Calculated properties

We ran HSE06 + spin-orbit coupling on electrons in SrGeWO₆ [P312] and found that its highest power factor normalised by the relaxation time at 300 K is 5.8 ×10¹⁰ W/(m K² s), its highest power factor normalised by the relaxation time at 600 K is 15 ×10¹⁰ W/(m K² s) and its highest power factor normalised by the relaxation time at 900 K is 23 ×10¹⁰ W/(m K² s). We ran r2SCAN+rVV10 on SiO₂(100) (I-42d) on top of BaSnO₃(110) and found that its shortest nearest-neighbor distance across the interface is 1.63 Å.